Computed values

## Pu3PdRb2O12 (R-3)
r2SCAN+U results
mean atomic volume: 17.6 Å³/atom

## Pu2UCeN4 (P2/m)
DFT (r2SCAN) results
mean atomic volume: 15.3 Å³/atom

## Ir4FeY2Si3 (P-4m2)
DFT (r2SCAN) results
mean atomic volume: 16.6 Å³/atom

## La3Ti4O12 (Pmma), no spin
DFT (r2SCAN) results
mean atomic volume: 12.4 Å³/atom

## Al3InN4 (Pm), under biaxial strain of -2% in the (010) plane
PET-OMAD-S (machine-learned potential) results
mean atomic volume: 11.3 Å³/atom

## V15TaIrIn15O64 (P1)
DFT (r2SCAN) results
mean atomic volume: 11.1 Å³/atom

## Ce2O2Cl5 (Cmmm)
DFT (r2SCAN) results
mean atomic volume: 27.1 Å³/atom

## Li2MnSnO4 (I-4m2)
DFT (r2SCAN) results
mean atomic volume: 10.3 Å³/atom

## Mg2CdO3 (P-3m1), at 2 GPa
vdW-DF3-opt1 results
mean atomic volume: 10.4 Å³/atom

## Sr3AsIBr2 (P4/mmm)
DFT (r2SCAN) results
mean atomic volume: 36.7 Å³/atom

## L21-AlNi2Ti, under biaxial strain of +0.8% in the (001) plane
MEAM (force field) results
mean atomic volume: 12.2 Å³/atom

## Zn5HgMg2Se8 (P3m1), uniaxial strain ε = +3% along [11-20]
hybrid DFT (HSE06) results
mean atomic volume: 25.0 Å³/atom

## TaZrScO6 (P4_2nm), under an applied pressure of 5 GPa
DFT (r2SCAN) results
mean atomic volume: 12.0 Å³/atom

## Sn3Pd7 (C2/m), under biaxial strain of +1% in the (001) plane
PET-OMat-S (machine-learned potential) results
mean atomic volume: 17.1 Å³/atom

## Al4Co8Nb3Ta (Pm-3m)
MACE-MPA-0 (machine-learned potential) results
mean atomic volume: 13.0 Å³/atom

## Ga0.867Au0.133Sb (F-43m), random alloy
r2SCAN+rVV10 results
mean atomic volume: 28.4 Å³/atom